Computed values

Calculations on IrGe (space group Pnma, no. 62) with r2SCAN yield a net moment of 0.00 μB/formula unit.